Simulation summary

| compound | space group | functional | result |
|---|---|---|---|
| Bi2O2Se | P-3m1 | r²SCAN+D4 | unit cell volume (5 atoms) 96.10 Å³; volume per atom 19.22 Å³ |
| Sc3AlGa2N6 | C2/m | DFT (PBE) | unit cell volume (Z = 2) 250.5 Å³ |
| Pb2HfZrF12 | C222 | DFT (r2SCAN) | unit-cell volume 446.4 Å³; number of formula units Z 2 |
| AlCr2VO6 | R3 | DFT (r2SCAN) | unit-cell volume (hexagonal axes) 284.4 Å³; number of atoms in the cell 30 |
| InNbO4 | P2/c | hybrid DFT (HSE06) | volume of the conventional unit cell (Z = 2) 144.2 Å³; volume per atom 12.02 Å³ |
| AlGe2AsO8 | Immm | r²SCAN+rVV10 | conventional cell volume (24 atoms) 217.9 Å³ |
| tsumoite (BiTe) | - | r²SCAN+rVV10 | unit cell volume (Z = 6) 419.2 Å³ |
| HfFe4Au | F-43m | hybrid DFT (HSE06) | cell volume V (24 atoms) 350.8 Å³ |
| HfTa2Co2CuInSn2 | Imm2 | DFT (r2SCAN) | volume of the conventional unit cell (Z = 2) 323.8 Å³ |
| ZnMn2TiO6 | R3 | DFT (PBEsol) | unit cell volume (hexagonal axes, Z = 3) 296.6 Å³ |
| MgNb2Rh3 | P4/mmm | PET-MAD-S 1.6 (machine-learned potential) | volume of the conventional unit cell (6 atoms) 92.65 Å³; volume per atom 15.44 Å³ |
| RhZn2Ga | P63/mmc | DFT (r2SCAN) | cell volume V 120.9 Å³; number of formula units Z 2; volume per atom 15.11 Å³ |
| cubic RbGeI3 | - | r²SCAN+rVV10 | conventional cell volume (Z = 1) 200.0 Å³; volume per atom 39.99 Å³ |
| Ba2TiZrO6 | Fm-3m | DFT (PBE) | cell volume 560.7 Å³; number of formula units Z 4 |
| Be2Zn | Fd-3m | SCAN | unit-cell volume 234.1 Å³; number of formula units Z 8 |
| ReAlSn | I4mm | DFT (PBEsol) | volume of the conventional unit cell 97.52 Å³; number of formula units Z 2; volume per atom 16.25 Å³ |
| Sc8C2N2Se3S | C2/m | PET-OMAD-S (machine-learned potential) | volume of the conventional unit cell 483.5 Å³; number of atoms in the cell 32 |
| CoMnTe2 | P-4m2 | r²SCAN+rVV10 | unit-cell volume (Z = 1) 101.5 Å³; volume per atom 25.38 Å³ |
| InCr2F6 | C2 | r²SCAN+U | cell volume V (18 atoms) 299.2 Å³ |
| IrCu | R-3m | DFT (r2SCAN) | volume of the unit cell (hexagonal axes) 78.97 Å³; number of formula units Z 3 |
| Ta3NbAsP3 | Cm | PET-OMat-S (machine-learned potential) | cell volume V 262.2 Å³; number of formula units Z 2 |
| BaFeCoAs2 | I-4m2 | DFT (PBE) | unit cell volume (10 atoms) 198.6 Å³ |
| VPdGe | Pnma | DFT (r2SCAN) | unit cell volume 181.9 Å³; number of formula units Z 4 |
| Mg3NiSi4P8 | C2 | DFT (r2SCAN) | volume of the unit cell 1283 Å³; number of formula units Z 4 |